Simulation summary

At the optB88-vdW level, hcp Tc shows a volume of the unit cell of 28.94 Å³ and a number of atoms in the cell of 2. According to GFN1-xTB (tight binding), NiSi (space group Fm-3m) has a volume of the unit cell (8 atoms) of 116.1 Å³. At the GGA-PBE level, trigonal Mg2Cd2Se3Te (space group P3m1, trigonal) shows a volume of the unit cell of 240.5 Å³, a number of formula units Z of 1 and a volume per atom of 30.06 Å³. According to GGA-PBEsol, tetragonal Hf5Os4Co (space group P4/mmm, tetragonal) has a volume of the unit cell of 164.4 Å³ and a number of formula units Z of 1. According to GGA-PBE, trigonal CdZrCSe (space group P3m1, trigonal) has a volume of the unit cell (Z = 1) of 92.40 Å³. According to HSE06 hybrid DFT, orthorhombic GdScO3 has a volume of the unit cell of 250.0 Å³ and a number of atoms in the cell of 20. According to r2SCAN meta-GGA, TiW15Rh48 (space group Fmm2) has a volume of the unit cell (Z = 4) of 3592 Å³. At the HISS level, triclinic KSeO4 (space group P-1, triclinic) shows a volume of the unit cell of 214.6 Å³ and a number of formula units Z of 2. According to GGA-PBEsol, cubic Cu3AsS4 (space group P-43m, cubic) has a volume of the unit cell (8 atoms) of 142.8 Å³. At the PET-OMat-S (machine-learned potential) level, cubic K2LiMnF6 (space group Fm-3m, cubic) shows a volume of the unit cell of 538.8 Å³ and a number of formula units Z of 4. According to PET-MAD-S 1.6 (machine-learned potential), orthorhombic In3AlP3As (space group Amm2, orthorhombic) has a volume of the unit cell of 399.6 Å³ and a number of formula units Z of 2. According to GGA-PBEsol, trigonal BaSrCu2Si2 (space group P-3m1, trigonal) has a volume of the unit cell of 138.1 Å³ and a number of atoms in the cell of 6.